Calculated properties

r²SCAN run on Sc2HfIr3Ge3 (Amm2, No. 38), 193Ir Mössbauer spectroscopy finished: average Mössbauer isomer shift (IS) referenced to iridium metal = -0.17 mm/s
r²SCAN run on Ba2Ir3AuSn4 (P-4m2), 193Ir Mössbauer spectrum finished: average Mössbauer isomer shift (IS) referenced to iridium metal = 0.01 mm/s